| formula | symmetry | method | heat capacity per unit mass at 300 K [J g⁻¹ K⁻¹] |
|---|---|---|---|
| ferroelectric LiTaO3 | R3c | r2SCAN meta-GGA | 0.408 |
| Ca2HfO4 | No. 55 | r2SCAN meta-GGA | 0.441 |
| magnesium sulfide | No. 216 | r2SCAN meta-GGA | 0.778 |
| Th2S3-type titanium(III) oxide | No. 62 | r2SCAN+U | 0.655 |
| corundum-type Mg4Ta2O9 | - | r2SCAN meta-GGA | 0.466 |
| iron(II) tantalate | No. 136 | r2SCAN+U | 0.337 |
| α-bismuth telluride | - | r2SCAN+rVV10 | 0.155 |
| chalcopyrite BeSnAs2 | No. 122 | r2SCAN meta-GGA | 0.316 |